{"formula": "CuHg2InTe4", "sg": "Cm", "xc": "PBEsol", "density [g/cm³]": 7.096, "mean distance to the nearest neighbour [Å]": 2.681, "lattice constant a [Å]": 16.63, "lattice constant b [Å]": 4.476, "lattice constant c [Å]": 7.740, "β of the conventional cell [°]": 117.7}